Calculated properties

formula & symmetry & method & energy above hull [meV/atom] & density [g/cm³] \\
\hline
Rb2VCl6 & Immm & r²SCAN+U+rVV10 & 0.0 & 3.07 \\